Simulation summary

With HSE06, we obtain for a Sn(Si) center in a-Hf–Si–O (16.7 at.% Hf, 16.7 at.% Si and 66.7 at.% O) (remark: this method failed its lab check; a learned potential made the glass) a standard deviation of the (+1/0) charge transition level above the VBM across sites of 0.21 eV, a standard deviation of the (0/-1) charge transition level above the VBM across sites of 0.33 eV, a standard deviation of the (-1/-2) charge transition level above the VBM across sites of 0.41 eV and a standard deviation of the (0/-2) charge transition level above the VBM across sites of 0.32 eV.